First-principles data

tetragonal K₂CuP₂O₇ [P4̄2₁m] / r2SCAN / total magnetic moment per formula unit: 0.00 μB
cubic CaCu [Pm3̄m] / LDA / total magnetic moment per formula unit: 0.00 μB
NiPtSn2 [Pnnm] / r2SCAN / total magnetic moment per formula unit: 0.00 μB
MgCoF5 [C2/c] / r2SCAN / total magnetic moment per formula unit: 0.00 μB
rhombohedral SmInTeSe [R3m] / PBEsol+SOC (remark: another spin order may be lower) / total magnetic moment per formula unit: 5.42 μB
orthorhombic NiAu₃O₆ [Cmmm] / r2SCAN / total magnetic moment per formula unit: 0.00 μB
cubic LaFeAl₂O₆ [Fm3̄m] / PBEsol (remark: not the ground state) / total magnetic moment per formula unit: 4.99 μB
rhombohedral RbCrF₆ [R3̄] / PBEsol / total magnetic moment per formula unit: 1.00 μB
rhombohedral Ti₂Pt₁₅Sn₃ [R3̄m] / r2SCAN / total magnetic moment per formula unit: 0.00 μB
monoclinic AsS₂ [P2₁] / r2SCAN+rVV10 / total magnetic moment per formula unit: 0.00 μB
tetragonal CaMnAsH [P4/nmm] / mBEEF (remark: other calculations of this phase find no net moment) / total magnetic moment per formula unit: 2.28 μB
hexagonal TiBiS₂ [P6̄m2] / r2SCAN (remark: another spin order may be lower) / total magnetic moment per formula unit: 0.85 μB
cubic BaSrRu₂O₆ [Fm3̄m] / PBEsol (remark: another spin order may be lower) / total magnetic moment per formula unit: 3.00 μB
triclinic (H₂SO₄)(N₃S₄)(HSO₄) [P1] / r2SCAN+D4 / total magnetic moment per formula unit: 0.00 μB
orthorhombic CoAg₂Cu [Pmm2] / PBEsol (remark: another spin order may be lower) / total magnetic moment per formula unit: 1.58 μB
KNaCr2O4 [Imma] / r2SCAN / total magnetic moment per formula unit: 6.0 μB